{"compound": "AlN (aluminum nitride)", "system": "(Be_Al + Ge_Al) complex", "method": "r2SCAN", "minimum computed energy of the pair at 4.37 Å relative to the pair at its shortest separation (total charge 0) [eV]": 0.21}
{"compound": "monoclinic HfO2", "space_group": "P21/c", "system": "La on Hf's site next to Sc on Hf's site", "method": "r2SCAN", "minimum computed energy of the pair at 4.54 Å relative to the pair at its shortest separation (total charge -2) [eV]": 0.00}
{"compound": "CuAu-I ordered In0.5Ga0.5As", "system": "(S_As + V_Ga) complex, ordered arrangement of the alloy atoms", "method": "r2SCAN", "minimum computed energy of the pair at 4.84 Å relative to the pair at its shortest separation (total charge -2) [eV]": 0.61, "minimum computed energy of the pair at 5.01 Å relative to the pair at its shortest separation (total charge -2) [eV]": 0.66}
{"compound": "zinc-blende Si0.5Ge0.5", "system": "(P_Si + Sb_Si) complex, ordered arrangement of the alloy atoms", "method": "r2SCAN", "minimum computed energy of the pair at 5.55 Å relative to the pair at its shortest separation (total charge +2) [eV]": -0.07}
{"compound": "InP (indium phosphide)", "system": "(Be_In + S_P) complex", "method": "r2SCAN", "minimum computed energy of the pair at 4.9 Å relative to the pair at its shortest separation (total charge 0) [eV]": 0.09}
{"compound": "2H-MoS2", "space_group": "P63/mmc", "system": "O on S's site next to Ti on Mo's site", "method": "r2SCAN", "minimum computed energy of the pair at 3.98 Å relative to the pair at its shortest separation (total charge -2) [eV]": 0.22, "minimum computed energy of the pair at 4.61 Å relative to the pair at its shortest separation (total charge -2) [eV]": 0.32, "minimum computed energy of the pair at 5.08 Å relative to the pair at its shortest separation (total charge -2) [eV]": 0.23}